At the PBEsol's bands and phonons, by Fröhlich's formula level, matlockite-type BiOI shows a Fröhlich α (greater of the electron and hole values) of 2.3.